Computed values

DFT (r2SCAN) gives PtSiS (Pbca) a highest principal lattice thermal conductivity (LTC) at 300 K from an r2SCAN phonon BTE calculation of 30.50 W m-1 K-1, a mean free path above which phonons carry half of the heat at 300 K (Boltzmann transport, r²SCAN) of 183.2 nm and a lattice contribution to the thermal conductivity at 300 K (directional average, single isotope per element, r2SCAN + BTE) of 25.93 W m-1 K-1.

DFT (r2SCAN) predicts that SrLaAlO4 (I4mm) (temperature: 300, grain: 20) has a highest principal lattice thermal conductivity (LTC) at 300 K from an r2SCAN phonon BTE calculation of 9.93 W m-1 K-1, a lattice contribution to the thermal conductivity at 300 K (directional average, single isotope per element, r2SCAN + BTE) of 9.21 W m-1 K-1, a four-phonon scattering fraction for heat-carrying modes at 300 K from the Boltzmann transport equation with r2SCAN of 6 % and a mean free path above which phonons carry half of the heat at 300 K (Boltzmann transport, r²SCAN) of 50.7 nm.

DFT (r2SCAN) predicts that K4MgCl6 (R-3c) (temperature: 300) has a highest principal lattice thermal conductivity (LTC) at 300 K from an r2SCAN phonon BTE calculation of 0.80 W m-1 K-1, a lattice contribution to the thermal conductivity at 300 K (directional average, single isotope per element, r2SCAN + BTE) of 0.65 W m-1 K-1, a four-phonon scattering fraction for heat-carrying modes at 300 K from the Boltzmann transport equation with r2SCAN of 14 % and a mean free path above which phonons carry half of the heat at 300 K (Boltzmann transport, r²SCAN) of 6.5 nm.

r²SCAN+rVV10 predicts that LaPaN2Se (Amm2) (temperature: 300) has a highest principal lattice thermal conductivity (LTC) at 300 K from an r2SCAN phonon BTE calculation of 16.06 W m-1 K-1, a lowest directional κ_L at 300 K (r2SCAN+vdW) of 4.39 W m-1 K-1, a lattice thermal conductivity anisotropy κ_max/κ_min at 300 K (dispersion-corrected r2SCAN) of 3.7, a lattice contribution to the thermal conductivity at 300 K (directional average, single isotope per element, r2SCAN + BTE) of 11.61 W m-1 K-1, a mode-averaged phonon linewidth normalized by frequency at 300 K in r2SCAN with van der Waals corrections of 1.0 % and a proportion of κ_L due to wave-like phonon tunnelling at 300 K (Boltzmann equation, r2SCAN) of 1 %.